Calculated properties

Task: estimate the r2SCAN+rVV10 result for Cs2NbNiS4 (Fddd).
Answer: band center ε_3p − E_VBM of occupied S states -3.04 eV

Q: What does r2SCAN+rVV10 give for Ba4SnAs4 (P42/nmc)?
A: The band center ε_4s − E_VBM of occupied As states is -9.50 eV, the electron occupation of the 4p subshell per arsenic atom is 4.6 and the band center ε_4p − E_VBM of occupied As states is -1.26 eV.

Q: What does r2SCAN+rVV10 give for KLaTeS (R3m)?
A: The band center ε_5s − E_VBM of occupied Te states is -9.50 eV, the electron occupation of the 5p subshell per tellurium atom is 4.8, the band center ε_5p − E_VBM of occupied Te states is -1.06 eV, the electron occupation of the 3p subshell per sulfur atom is 4.9 and the band center ε_3p − E_VBM of occupied S states is -2.08 eV.

Q: What does r2SCAN+rVV10 give for Cs2TaI2Br4 (I4/mmm)?
A: The band center ε_4p − E_VBM of occupied Br states is -3.93 eV.

Q: What does r2SCAN+rVV10 give for CsLi2LaI6 (R-3)?
A: The band center ε_5p − E_VBM of occupied I states is -1.05 eV.

Q: What does r2SCAN+U+rVV10 give for MnPaCl6 (P-31m)?
A: The band center ε_3p − E_VBM of occupied Cl states is -4.13 eV.

Q: What does r2SCAN+rVV10 give for Sc2TeSe2 (Immm)?
A: The band center ε_4p − E_VBM of occupied Se states is -2.79 eV.

Task: estimate the r2SCAN+rVV10 result for CuAl2Se3I (Cm).
Answer: band center ε_5p − E_VBM of occupied I states -3.20 eV

Q: What does r2SCAN+rVV10 give for Ca2CdUS6 (R3)?
A: The band center ε_3p − E_VBM of occupied S states is -1.45 eV.

Task: estimate the r2SCAN+rVV10 result for SrEuAuSb (F-43m).
Answer: band center ε_5s − E_VBM of occupied Sb states -9.34 eV, electron occupation of the 5p subshell per antimony atom 4.2 and band center ε_5p − E_VBM of occupied Sb states -2.32 eV

Task: estimate the r2SCAN+rVV10 result for RbPbInTe3 (Cmcm).
Answer: band center ε_5s − E_VBM of occupied In states -6.02 eV, electron occupation of the 5p subshell per indium atom 1.8, electron occupation of the 5s subshell per tellurium atom 1.8, band center ε_5s − E_VBM of occupied Te states -10.57 eV, electron occupation of the 5p subshell per tellurium atom 4.5 and band center ε_5p − E_VBM of occupied Te states -1.92 eV

Q: What does r2SCAN+U give for KSrNpCl6 (P-31c)?
A: The band center ε_3p − E_VBM of occupied Cl states is -3.00 eV.

Q: What does r2SCAN+rVV10 give for Ag3InZrTe4 (P-43m)?
A: The band center ε_4d − E_VBM of occupied Zr states is -2.18 eV, the electron occupation of the 5s subshell per tellurium atom is 1.8, the band center ε_5s − E_VBM of occupied Te states is -11.00 eV, the electron occupation of the 5p subshell per tellurium atom is 4.5 and the band center ε_5p − E_VBM of occupied Te states is -2.47 eV.

Task: estimate the r2SCAN+rVV10 result for Gd2H2IBr3 (P3m1).
Answer: band center ε_5p − E_VBM of occupied I states -1.53 eV, electron occupation of the 4p subshell per bromine atom 5.3 and band center ε_4p − E_VBM of occupied Br states -2.43 eV

Q: What does r2SCAN+rVV10 give for YTeCl (Pmmn)?
A: The band center ε_3p − E_VBM of occupied Cl states is -4.10 eV.

Task: estimate the r2SCAN+rVV10 result for BaLaNiTe3 (Cmcm).
Answer: band center ε_3d − E_VBM of occupied Ni states -1.65 eV, electron occupation of the 5s subshell per tellurium atom 1.7, band center ε_5s − E_VBM of occupied Te states -10.99 eV, electron occupation of the 5p subshell per tellurium atom 4.8 and band center ε_5p − E_VBM of occupied Te states -2.70 eV

Q: What does r2SCAN+rVV10 give for In3SI7 (P3m1)?
A: The band center ε_5p − E_VBM of occupied I states is -1.55 eV.

Task: estimate the r2SCAN+rVV10 result for Ba3Al2Te6 (C2/c).
Answer: band center ε_5p − E_VBM of occupied Te states -1.69 eV

Task: estimate the r2SCAN+rVV10 result for BaIn4I6 (Cm).
Answer: band center ε_5p − E_VBM of occupied I states -2.49 eV

Task: estimate the r2SCAN+rVV10 result for Rb2HfI4Br2 (I4/mmm).
Answer: band center ε_4p − E_VBM of occupied Br states -2.11 eV

Q: What does r2SCAN+U give for KAgUCl6 (P-31c)?
A: The band center ε_5f − E_VBM of occupied U states is -0.77 eV, the electron occupation of the 3p subshell per chlorine atom is 5.4 and the band center ε_3p − E_VBM of occupied Cl states is -2.54 eV.

Task: estimate the r2SCAN+U result for RbK2CeBr6 (P21/c).
Answer: band center ε_4f − E_VBM of occupied Ce states -0.18 eV, electron occupation of the 4p subshell per bromine atom 5.6 and band center ε_4p − E_VBM of occupied Br states -2.23 eV

Task: estimate the r2SCAN+rVV10 result for CuInGa4Te8 (P-42m).
Answer: band center ε_4s − E_VBM of occupied Ga states -7.27 eV, electron occupation of the 4p subshell per gallium atom 1.9, electron occupation of the 5s subshell per tellurium atom 1.7, band center ε_5s − E_VBM of occupied Te states -11.35 eV, electron occupation of the 5p subshell per tellurium atom 4.3 and band center ε_5p − E_VBM of occupied Te states -2.90 eV

Q: What does r2SCAN+rVV10 give for Ba3Sn2P4 (P21/c)?
A: The band center ε_3p − E_VBM of occupied P states is -1.63 eV.

Q: What does r2SCAN+rVV10 give for Cs2Th2Se5 (Cmce)?
A: The band center ε_4p − E_VBM of occupied Se states is -1.87 eV.

Q: What does r2SCAN+rVV10 give for Rb5GaBr6 (C2/m)?
A: The band center ε_4p − E_VBM of occupied Br states is -1.35 eV.

Task: estimate the r2SCAN+rVV10 result for Tl5Br4Cl (Immm).
Answer: band center ε_3p − E_VBM of occupied Cl states -2.40 eV

Q: What does r2SCAN+rVV10 give for TlH4Cl (C2/m)?
A: The band center ε_3p − E_VBM of occupied Cl states is -1.71 eV.

Q: What does r2SCAN+rVV10 give for NaCuThTe3 (Cmcm)?
A: The band center ε_5s − E_VBM of occupied Te states is -10.58 eV, the electron occupation of the 5p subshell per tellurium atom is 4.6 and the band center ε_5p − E_VBM of occupied Te states is -2.18 eV.

Q: What does r2SCAN+U+rVV10 give for TlCdMnCl5 (C2/c)?
A: The band center ε_3d − E_VBM of occupied Mn states is -2.51 eV, the electron occupation of the 3p subshell per chlorine atom is 5.6 and the band center ε_3p − E_VBM of occupied Cl states is -1.96 eV.

Q: What does r²SCAN give for Ni3GeSe2S2 (C2)?
A: The band center ε_4p − E_VBM of occupied Se states is -4.19 eV, the electron occupation of the 3p subshell per sulfur atom is 4.7 and the band center ε_3p − E_VBM of occupied S states is -4.86 eV.

Q: What does r2SCAN+rVV10 give for GaCrTe3 (Pnma)?
A: The band center ε_5s − E_VBM of occupied Te states is -11.21 eV, the electron occupation of the 5p subshell per tellurium atom is 4.3 and the band center ε_5p − E_VBM of occupied Te states is -2.71 eV.